Crystal	Space group	Case	Functional	Result	experimental value
LaMn₆As₄	P6̄m2	-	r²SCAN	hull distance 94 meV atom⁻¹; cohesive energy 3.72 eV per atom; N(E_F) 0.38 per eV per atom; Sommerfeld constant without mass enhancement 9.8 mJ/(mol K²); calculated density 6.62 g/cm³	-
Ni₅Ge	Cmme	-	PBEsol+DMFT at 600 K with a fixed double counting	relative DMFT spectral weight of the magnetic ions at the poorer gap edge (taken as 0 for no gap or a gap set by a wide band) 0.00 %; electronic heat capacity coefficient by DMFT 25.92 mJ/(mol K²)	-
Ba₂As₂O₅	P2₁/c	-	r²SCAN	vibrational entropy S_vib at T = 50 K 31.5 J/(mol K); vibrational entropy S_vib at T = 100 K 90.0 J/(mol K); vibrational entropy S_vib at T = 200 K 184.5 J/(mol K); vibrational entropy S_vib at T = 298 K 254.7 J/(mol K); vibrational entropy S_vib at T = 600 K 396.0 J/(mol K); vibrational entropy S_vib at T = 1000 K 506.7 J/(mol K)	-
TaB2	I41/amd	-	r²SCAN	vibrational entropy S_vib at T = 50 K 2.4 J/(mol K); vibrational entropy S_vib at T = 100 K 11.7 J/(mol K); vibrational entropy S_vib at T = 200 K 29.7 J/(mol K); vibrational entropy S_vib at T = 298 K 46.8 J/(mol K); vibrational entropy S_vib at T = 600 K 88.2 J/(mol K); vibrational entropy S_vib at T = 1000 K 123.6 J/(mol K)	TaB2 (P6/mmm): standard entropy 44.4 J/(mol K) (298 K)
Zr₂AgC	Cmcm	-	r²SCAN	hull distance 2 meV atom⁻¹; cohesive energy 6.05 eV per atom; N(E_F) 0.66 per eV per atom; Sommerfeld constant without mass enhancement 6.20 mJ/(mol K²); calculated density 7.44 g/cm³	-
Ni₂Al₃	I4/mmm	-	PBEsol+DMFT	Sommerfeld parameter γ 2.925 mJ/(mol K²)	-
Mg2Pd3Ga	P-3m1	-	r²SCAN	hull distance 0.0 meV atom⁻¹; cohesive energy 3.81 eV per atom; N(E_F) 0.37 per eV per atom; Sommerfeld constant without mass enhancement 5.22 mJ/(mol K²); calculated density 8.00 g/cm³	-
Ir₂Co₅	C2/m	(001) facet, 16.8 Å slab	PBEsol+DMFT	Sommerfeld parameter γ 70.21 mJ/(mol K²)	-